Calculated properties

* monoclinic Pt3Pd7 [C2/m], (100) slab, 20.6 Å thick film: r²SCAN+SOC (remark: doubtful: it includes the strain energy of another functional's geometry) surface energy γ 1.98 J/m2
* orthorhombic Rb2NiFeS4 [Fddd]: r²SCAN+rVV10 mh* (∥ a) 0.30 mₑ, c-axis hole mass mh,c 0.92 mₑ
* hexagonal ZrAuZn [P-6m2]: r²SCAN Zr 4d partial density of states at the Fermi level per eV per Zr atom 1.01, Au 5d partial density of states at the Fermi level per eV per Au atom 0.091, Zn 3d partial density of states at the Fermi level per eV per Zn atom 0.011
* monoclinic RbTl3In2Br6 [C2/m]: r²SCAN+rVV10 shifted to the HSE06 gap calculated offset of the absorption onset above the band gap 0.06 eV, optical absorption edge at 10 μm⁻¹ (direct transitions only) 3.33 eV, α at 589 nm (direct transitions only) 0.00 per μm, limiting efficiency of a 0.5-micrometre-thick solar cell based on the direct absorption spectrum 8.7 %